compound	functional	remark	result
Cu (110) [Fm-3m] deposited on PtTe2 (0001) [P-3m1]	r2SCAN+rVV10	-	interface separation energy 1.49 J/m^2; minimum distance across the interface d_min 2.60 angstrom; contact potential difference Φ(film) − Φ(substrate) 0.06 eV
Pnma P2O5(100) on Pca21 HfO2(110)	r2SCAN+rVV10	-	interface separation energy 0.519 J/m^2; minimum distance across the interface d_min 2.27 angstrom; interfacial dipole shift -0.947 eV
BaNb2O6 (021) [C2221] deposited on GaP (100) [F-43m]	r2SCAN+rVV10	-	interface separation energy 0.64 J/m^2; minimum distance across the interface d_min 1.93 angstrom; interfacial dipole shift -1.92 eV
Ti(0001) on BaF2(110) (fluorite structure)	r2SCAN+rVV10	this method failed a lab check: a work of adhesion's change between two substrates	work of interfacial separation per unit area 0.880 J/m^2; effective work of adhesion min(W_sep, 2γ_metal) 0.885 J/m^2; equilibrium wetting angle θ_eq 129 degrees
ZrIr3 (111) [Pm-3m] deposited on GaAsO4 (0001) [P3121]	r2SCAN+rVV10	this method failed a lab check: work of separation	interface separation energy 2.03 J/m^2
ZrSi2 (001) [Cmcm] deposited on LiNbO3 (11-20) [R3c]	r2SCAN+rVV10	this method failed a lab check: work of separation	interface separation energy 1.47 J/m^2
Ca2ZnN2 (001) [I4/mmm] deposited on K2SnCl6 (100) [Fm-3m]	r2SCAN+rVV10	-	interface separation energy 0.57 J/m^2; minimum distance across the interface d_min 2.71 angstrom; interfacial dipole shift -1.59 eV
Fd-3m SrPd2(110) on Fm-3m TaC(100)	r2SCAN+rVV10	-	interface separation energy 2.29 J/m^2; minimum distance across the interface d_min 2.07 angstrom; contact potential difference Φ(film) − Φ(substrate) 0.160 eV
Nb2O5 (100) [C2/c] deposited on IrF3 (01-12) [R-3c]	r2SCAN+rVV10	-	interface separation energy 1.54 J/m^2; minimum distance across the interface d_min 1.98 angstrom; interfacial dipole shift -1.65 eV
Zr (0001) on a K-terminated cubic perovskite-type KMgF3 (001) substrate	r2SCAN+rVV10	this method failed a lab check: a work of adhesion's change between two substrates	work of interfacial separation per unit area 0.560 J/m^2; effective work of adhesion min(W_sep, 2γ_metal) 0.564 J/m^2; equilibrium wetting angle θ_eq 135 degrees
Pm-3m HoTl(111) on Fd-3m LaRh2(111)	r2SCAN+rVV10	-	interface separation energy 3.51 J/m^2; minimum distance across the interface d_min 2.67 angstrom; contact potential difference Φ(film) − Φ(substrate) -0.0157 eV
Ta2C (0001) [P-3m1] deposited on LiPd (10-10) [P-6m2], fit 4	r2SCAN+rVV10	-	interface separation energy 4.38 J/m^2; minimum distance across the interface d_min 2.61 angstrom; contact potential difference Φ(film) − Φ(substrate) 0.480 eV